First-principles data

r²SCAN gives ScNi₃Si₂ (space group P6/mmm) a local magnetic moment on Sc of 0.06 μ_B and a local magnetic moment on Ni of 0.23 μ_B.
r2SCAN+U predicts that FeInGaF₆ (space group C2) has a local magnetic moment on Fe of 3.50 μ_B.
r²SCAN gives Cs3KCd2F9 (space group P-3m1) a local magnetic moment on Cd of 0.11 μ_B.
r²SCAN predicts that NbV2Co9 (space group P4/mmm) has a local magnetic moment on Nb of -0.33 μ_B and a local magnetic moment on V of -1.10 μ_B.